* tetragonal Ti4MoNi (P4/mmm): PBEsol+DMFT linear specific heat coefficient γ 24.522 mJ/(mol K²)
* monoclinic Pt2PdNi3 (P2/m), at the lattice parameters of Co2PdNi3: PBEsol+DMFT linear specific heat coefficient γ 31.266 mJ/(mol K²)
* Ag3Sn with Pd on 4 of 18 Ag sites: DFT-r2SCAN (remark: it fails the test of stability) volume change vs. the unreacted elements -6.75 %, formation enthalpy ΔH_f -0.142 eV/atom, signed distance to the convex hull of competing phases (negative if stable) 0.058 eV/atom
* tetragonal Sc5Ni2Cu (I4/mcm): DFT-r2SCAN energy above the ground-state hull 34 meV per atom, E_coh per atom 4.45 eV atom⁻¹, density of states at the Fermi level 0.90 per eV per atom, band value of the electronic specific heat coefficient 17.04 mJ/(mol K²), density 4.54 g cm⁻³
* CrV2CN2 (Fmmm): PBEsol+DMFT linear specific heat coefficient γ 20.274 mJ/(mol K²)
* tetragonal Mg2AgGaTe4 (I-42m): PET-OMAD-S (machine-learned potential) lowest ω_opt(Γ) (< 0 if imaginary) 41.01 cm^-1, mean linear expansion coefficient α at 300 K 6.690 ppm/K, macroscopic Grüneisen parameter at 300 K 0.625, C_p at 300 K 191.12 J/(mol K), third-law entropy at 298.15 K 333.44 J/(mol K)
* monoclinic Ca3Pt2Ge4 (C2/m): DFT-r2SCAN energy above the ground-state hull 34 meV per atom, E_coh per atom 4.52 eV atom⁻¹, density of states at the Fermi level 0.38 per eV per atom, band value of the electronic specific heat coefficient 8.01 mJ/(mol K²), density 7.00 g cm⁻³, ΔH_f (incl. SOC) -0.827 eV atom⁻¹
* trigonal YGa3Al2 (P-3m1): DFT-r2SCAN energy above the ground-state hull 65 meV per atom, E_coh per atom 3.63 eV atom⁻¹, density of states at the Fermi level 0.17 per eV per atom, band value of the electronic specific heat coefficient 2.40 mJ/(mol K²), density 5.28 g cm⁻³
* hexagonal Mg3Pd2AuGa3 (P-62m): DFT-r2SCAN energy above the ground-state hull 47 meV per atom, E_coh per atom 3.32 eV atom⁻¹, density of states at the Fermi level 0.29 per eV per atom, band value of the electronic specific heat coefficient 6.21 mJ/(mol K²), density 7.61 g cm⁻³, ΔH_f (incl. SOC) -0.513 eV atom⁻¹
* orthorhombic Zr12Al3Sb (Pmmm): DFT-r2SCAN energy above the ground-state hull 70 meV per atom, E_coh per atom 5.41 eV atom⁻¹, density of states at the Fermi level 0.95 per eV per atom, band value of the electronic specific heat coefficient 35.8 mJ/(mol K²), density 6.26 g cm⁻³, ΔH_f (incl. SOC) -0.312 eV atom⁻¹
* monoclinic Fe3PtAs4 (Pm): DFT-r2SCAN energy above the ground-state hull 166 meV per atom, E_coh per atom 4.01 eV atom⁻¹, density of states at the Fermi level 0.44 per eV per atom, band value of the electronic specific heat coefficient 8.24 mJ/(mol K²), density 8.96 g cm⁻³, ΔH_f (incl. SOC) -0.105 eV atom⁻¹
* tetragonal CrPd9In2 (P4/mmm): DFT-r2SCAN energy above the ground-state hull 19 meV per atom, E_coh per atom 4.14 eV atom⁻¹, density of states at the Fermi level 0.77 per eV per atom, band value of the electronic specific heat coefficient 21.7 mJ/(mol K²), density 11.03 g cm⁻³
* tetragonal La2BiSb4 (P-4m2): r²SCAN+rVV10 energy above the ground-state hull 84 meV per atom, E_coh per atom 3.98 eV atom⁻¹, density of states at the Fermi level 0.39 per eV per atom, band value of the electronic specific heat coefficient 6.37 mJ/(mol K²), density 7.13 g cm⁻³, ΔH_f (incl. SOC) -0.810 eV atom⁻¹
* orthorhombic ordered Ba0.75Sr0.25Te (Cmmm): r²SCAN+rVV10 constant-volume heat capacity at 50 K 30.8 J/(mol K), constant-volume heat capacity at 100 K 43.8 J/(mol K), constant-volume heat capacity at 200 K 48.2 J/(mol K), constant-volume heat capacity at 298 K 49.2 J/(mol K), constant-volume heat capacity at 600 K 49.6 J/(mol K), constant-volume heat capacity at 1000 K 49.8 J/(mol K)
* Zr2V4Sn3C3 (C2/c): DFT-r2SCAN energy above the ground-state hull 72 meV per atom, E_coh per atom 5.74 eV atom⁻¹, density of states at the Fermi level 0.56 per eV per atom, band value of the electronic specific heat coefficient 15.7 mJ/(mol K²), density 7.16 g cm⁻³, ΔH_f (incl. SOC) -0.516 eV atom⁻¹
* matlockite-type SrClF (P4/nmm): DFT-r2SCAN vibrational entropy at 50 K 7.8 J/(mol K), vibrational entropy at 100 K 29.7 J/(mol K), vibrational entropy at 200 K 68.1 J/(mol K), vibrational entropy at 298 K 94.8 J/(mol K), vibrational entropy at 600 K 145.2 J/(mol K), vibrational entropy at 1000 K 183.0 J/(mol K)
* monoclinic Ti6Rh2Al (C2/m): DFT-r2SCAN energy above the ground-state hull 86 meV per atom, E_coh per atom 5.21 eV atom⁻¹, density of states at the Fermi level 0.96 per eV per atom, band value of the electronic specific heat coefficient 20.34 mJ/(mol K²), density 6.11 g cm⁻³
* Mg18In11 (Cm): DFT-r2SCAN energy above the ground-state hull 48 meV per atom, E_coh per atom 2.06 eV atom⁻¹, density of states at the Fermi level 0.35 per eV per atom, band value of the electronic specific heat coefficient 23.5 mJ/(mol K²), density 4.22 g cm⁻³
* amorphous Ge15P10Se40Te35: r²SCAN+rVV10 (remark: a learned potential made the glass) phonon entropy at 300 K 5.20 k_B per atom, energy of zero-point motion 26.0 meV per atom
* tetragonal NiAl2 (I4/mcm): PBEsol+DMFT linear specific heat coefficient γ 2.850 mJ/(mol K²)
* hexagonal Lu2Ni12As7 (P-6): DFT-r2SCAN energy above the ground-state hull 0.0 meV per atom, E_coh per atom 4.55 eV atom⁻¹, density of states at the Fermi level 0.52 per eV per atom, band value of the electronic specific heat coefficient 25.8 mJ/(mol K²), density 9.35 g cm⁻³
* cubic Mn2HfAl (Fm-3m): DFT-r2SCAN energy above the ground-state hull 107 meV per atom, E_coh per atom 4.30 eV atom⁻¹, density of states at the Fermi level 0.80 per eV per atom, band value of the electronic specific heat coefficient 7.52 mJ/(mol K²), density 8.43 g cm⁻³, ΔH_f (incl. SOC) -0.198 eV atom⁻¹
* trigonal Mg2InSb2 (P-3m1): r²SCAN+rVV10 energy above the ground-state hull 94 meV per atom, E_coh per atom 2.66 eV atom⁻¹, density of states at the Fermi level 0.32 per eV per atom, band value of the electronic specific heat coefficient 3.80 mJ/(mol K²), density 4.89 g cm⁻³, ΔH_f (incl. SOC) -0.288 eV atom⁻¹
* monoclinic FeNb2S6 (Cm), Cm ordering, 56% unlike pairs: PBEsol+DMFT linear specific heat coefficient γ 16.065 mJ/(mol K²)
* fluorite CdF2 (Fm-3m): DFT-r2SCAN vibrational entropy at 50 K 6.3 J/(mol K), vibrational entropy at 100 K 23.4 J/(mol K), vibrational entropy at 200 K 57.0 J/(mol K), vibrational entropy at 298 K 82.5 J/(mol K), vibrational entropy at 600 K 131.7 J/(mol K), vibrational entropy at 1000 K 169.2 J/(mol K); vs observed: standard entropy = 77.4 J/(mol K) (single crystal, 298 K)
* tetragonal ordered Mg0.5Cd0.5IrRhAl (P-4m2): PBEsol+DMFT linear specific heat coefficient γ 2.636 mJ/(mol K²)
* rhombohedral ScTiAs2 (R-3m): DFT-r2SCAN energy above the ground-state hull 51 meV per atom, E_coh per atom 4.89 eV atom⁻¹, density of states at the Fermi level 0.48 per eV per atom, band value of the electronic specific heat coefficient 4.48 mJ/(mol K²), density 5.36 g cm⁻³
* TiRhNi2 (P4/mmm): PBEsol+DMFT linear specific heat coefficient γ 17.732 mJ/(mol K²)
* tetragonal Ba2MgIn4Al3 (P-4m2): DFT-r2SCAN energy above the ground-state hull 17 meV per atom, E_coh per atom 3.02 eV atom⁻¹, density of states at the Fermi level 0.25 per eV per atom, band value of the electronic specific heat coefficient 5.8 mJ/(mol K²), density 5.13 g cm⁻³
* amorphous Se-As (10 at.% As, balance Se): r²SCAN+rVV10 (remark: a learned potential made the glass) phonon entropy at 300 K 5.35 k_B per atom, energy of zero-point motion 24.4 meV per atom
* cubic Mn6FeGaO2 (Fm-3m), at the lattice parameters of Mn6FeGaN2: PBEsol+DMFT linear specific heat coefficient γ 91.88 mJ/(mol K²)
* cubic NbFe (Pm-3m): PBEsol+DMFT linear specific heat coefficient γ 21.88 mJ/(mol K²)